NaYIn$_2$Cl$_6$ (space group R3, No. 146) by GGA-PBEsol => lowest ω$_{opt}$(Γ) (< 0 if imaginary) 41.46 1/cm, mean clamped-ion dielectric constant 3.620, directionally averaged long-wavelength refractive index 1.903, linear birefringence (e-ray index minus o-ray index) -0.028
ordered MgS$_{0.5}$Te$_{0.5}$ (space group R3m, No. 160), (0001) in-plane biaxial strain of +1.5% by r²SCAN => lowest ω$_{opt}$(Γ) (< 0 if imaginary) 66.81 1/cm, lattice thermal conductivity (κ$_{xx}$ + κ$_{yy}$ + κ$_{zz}$)/3 at 300 K 11.09 W/(m K), basal-plane (⊥ c) lattice thermal conductivity at T = 300 K 12.26 W/(m K), κ$_L$ along the c axis at 300 K 8.741 W/(m K), isotopically pure lattice thermal conductivity κ$_{pure}$ at 300 K, averaged over x, y and z 11.72 W/(m K)
CsKSeF$_6$ (space group P312, No. 149) by r²SCAN => lowest ω$_{opt}$(Γ) (< 0 if imaginary) -48.26 1/cm, mean clamped-ion dielectric constant 2.040, directionally averaged long-wavelength refractive index 1.428, linear birefringence (e-ray index minus o-ray index) -0.021
Li$_2$InCl$_3$ (space group P$\bar{4}$m2, No. 115), under 4 GPa pressure by DFT-LDA => lowest ω$_{opt}$(Γ) (< 0 if imaginary) 45.01 1/cm, mean clamped-ion dielectric constant 4.204, directionally averaged long-wavelength refractive index 2.050, linear birefringence (e-ray index minus o-ray index) -0.195
ordered CdMnSe$_{0.5}$Te$_{1.5}$ (space group P3m1, No. 156), in the unit cell of Cd$_2$Zn$_2$SeTe$_3$ by r²SCAN => lowest ω$_{opt}$(Γ) (< 0 if imaginary) 21.82 1/cm
Mg$_5$ZnO$_6$ (space group R32, No. 155), (0001) in-plane biaxial strain of -1% by GGA-PBEsol => lowest ω$_{opt}$(Γ) (< 0 if imaginary) 162.2 1/cm, lattice thermal conductivity (κ$_{xx}$ + κ$_{yy}$ + κ$_{zz}$)/3 at 300 K 24.09 W/(m K), basal-plane (⊥ c) lattice thermal conductivity at T = 300 K 17.95 W/(m K), κ$_L$ along the c axis at 300 K 36.37 W/(m K), isotopically pure lattice thermal conductivity κ$_{pure}$ at 300 K, averaged over x, y and z 24.88 W/(m K)
Tl2SrSnTe4 (space group I-42m) by HSE => lowest ω$_{opt}$(Γ) (< 0 if imaginary) 22.69 1/cm
KSnH (space group Ama2, No. 40) by r²SCAN => lowest ω$_{opt}$(Γ) (< 0 if imaginary) 38.62 1/cm
Cd$_2$NF (space group I4$_1$/amd, No. 141) by PET-MAD-S 1.6 (machine-learned potential) => lowest ω$_{opt}$(Γ) (< 0 if imaginary) -38.17 1/cm
CrCo$_3$ (space group Pm$\bar{3}$m, No. 221) by GGA-PBEsol => lowest ω$_{opt}$(Γ) (< 0 if imaginary) 185.1 1/cm
Pb$_2$MgSnSe$_4$ (space group P2/m, No. 10) by PET-OMAD-S (machine-learned potential) => lowest ω$_{opt}$(Γ) (< 0 if imaginary) 37.25 1/cm
PtTe (space group R$\bar{3}$m, No. 166), uniaxially strained by +2.4% along [1$\bar{1}$00] by r2SCAN+D3(BJ) => lowest ω$_{opt}$(Γ) (< 0 if imaginary) 86.86 1/cm
monoclinic hafnium molybdate (space group C2/c, No. 15), [100] axis strained by +3%, remaining dimensions unchanged by HSE => lowest ω$_{opt}$(Γ) (< 0 if imaginary) 67.08 1/cm
Na$_2$AgCl$_3$ (space group Immm, No. 71), biaxially strained by +2% in the (001) plane, cell otherwise fixed by HSE => lowest ω$_{opt}$(Γ) (< 0 if imaginary) 48.07 1/cm
ZrTe2 (space group R-3m) by rVV10 => lowest ω$_{opt}$(Γ) (< 0 if imaginary) 94.28 1/cm
Sr$_2$NbO$_4$ (space group I4/mmm, No. 139), under 5 GPa pressure by GGA-PBEsol => lowest ω$_{opt}$(Γ) (< 0 if imaginary) 101.0 1/cm